Calculated properties

[r²SCAN] Ba2AuIn3 in Cm, no. 8: bulk elastic modulus = 37 GPa
[SevenNet-l3i5 (machine-learned potential)] Pd3Si2 in R-3m, no. 166: atomic volume = 14.8 Å^3/atom
[r²SCAN] CsAsF4 in P21, no. 4: maximum phonon wavenumber = 654 cm^-1, highest zone-centre LO frequency = 652 cm^-1, phonon band center = 222 cm^-1, equivalent Debye temperature for the first phonon frequency moment = 426 K, widest phononic band gap = 84 cm^-1, phonon zero-point energy EZP = 41.3 meV atom⁻¹
[HSE] a-Ge37Ga13S37.5Te12.5 (remark: a learned potential made the glass): calculated bandgap energy with band tails omitted = 1.927 eV
[r²SCAN] Gd2Mo3O12 in Pba2: bulk-to-shear modulus ratio = 1.49, longitudinal sound velocity = 4.25 km s⁻¹, transverse sound velocity = 2.53 km s⁻¹, average sound speed v_avg = 2.80 km s⁻¹, characteristic Debye temperature Θ = 323 K, minimum lattice thermal conductivity κ_min = 0.78 W/m-K
[r²SCAN] LaAg2O4 in C2/c, at 600 K: frequency at which the normalised accumulated lattice thermal conductivity for 100 nm crystallites reaches 50% = 67 cm^-1, frequency at which the normalised accumulated lattice thermal conductivity for 100 nm crystallites reaches 90% = 155 cm^-1
[r²SCAN with spin–orbit coupling] Ge2Sb2Se5 in P-3m1, no. 164, holes (remark: The undoped crystal's own electrons and holes change the coefficient by 10 μV/K or more up to 10²⁰ per cm³ at 300 K, up to 10²⁰ at 600 K and up to 10²⁰ at 900 K, and the second set's often at heavier doping and lower temperature too. Those values, of which some even have their sign reversed, hang on the overlap, and on giving electrons and holes the same relaxation time. r2SCAN can close a real gap. HSE06 gives these bands no gap): peak thermoelectric power factor per relaxation time at 300 K = 4.0 ×10¹⁰ W/(m K² s), peak thermoelectric power factor per relaxation time at 600 K = 3.4 ×10¹⁰ W/(m K² s)
[r²SCAN+rVV10] hexagonal LaBr3 in P63/m, no. 176, at 600 K: lattice thermal conductivity (κl) along [100] = 0.74 W/m-K, lattice thermal conductivity along the b axis = 0.74 W/m-K, lattice thermal conductivity κl in the c direction = 1.4 W/m-K
[HSE] Sr2Hf3O8 in C2/m, no. 12, point defect Sr_Hf, site 4h at 0 0.26 0.5: double acceptor level (-/2-) above Ev = 1.31 eV, double acceptor level (-/2-) below Ec = 4.64 eV
[HSE] LiAgMnCl6 in P-31c, no. 163: calculated minimum vertical gap between the valence and conduction bands = 0.99 eV
[r²SCAN] Cu5AgBe3Al in P4mm: ρ = 7.11 g cm⁻³, energy relative to the most stable decomposition products = 66 meV atom⁻¹, cohesive energy = 3.82 eV atom⁻¹, N(EF) = 0.22 per eV per atom
[GGA-PBEsol] Ti4Al3 in P6/mmm, no. 191: density of states within about 0.2 eV of the Fermi energy = 0.592 states/eV per atom, G_VRH = 97.73 GPa, E_VRH = 231.6 GPa, C11 = 265.8 GPa, C12 = 45.15 GPa, C13 = 61.21 GPa